Simulation summary

At the r²SCAN level, LaPtGa in No. 187 shows a color coordinate L* of 75, a CIELAB a* of 11, a CIELAB yellow-blue coordinate b* of 4 and a C* (CIELAB color) of 12.
According to r2SCAN+rVV10, Y$_5$AsTe$_4$ in No. 139 has a color coordinate L* of 53, a CIELAB a* of 4, a CIELAB yellow-blue coordinate b* of -4 and a C* (CIELAB color) of 5.
At the r²SCAN level, Sr$_3$AgAl$_3$ in No. 12 shows a color coordinate L* of 76, a CIELAB a* of 2, a CIELAB yellow-blue coordinate b* of 0.00 and a C* (CIELAB color) of 2.
According to r²SCAN, AgGa$_4$ in No. 63 has a color coordinate L* of 89, a CIELAB a* of -1, a CIELAB yellow-blue coordinate b* of -3 and a C* (CIELAB color) of 3.
At the r²SCAN level, YSc5Pd6 in Cmmm shows a color coordinate L* of 72, a CIELAB a* of 8, a CIELAB yellow-blue coordinate b* of 24 and a C* (CIELAB color) of 25.
At the r²SCAN level, Pd$_2$AuSn$_2$ in No. 164 shows a color coordinate L* of 84, a CIELAB a* of -2, a CIELAB yellow-blue coordinate b* of 1 and a C* (CIELAB color) of 3.
At the r²SCAN level, Ta$_2$Cr$_3$Al in No. 166 shows a color coordinate L* of 82, a CIELAB a* of -1, a CIELAB yellow-blue coordinate b* of 2 and a C* (CIELAB color) of 2.
According to r²SCAN, Hf$_3$AuIn$_2$ in No. 123 has a color coordinate L* of 73, a CIELAB a* of 2, a CIELAB yellow-blue coordinate b* of 0.00 and a C* (CIELAB color) of 2.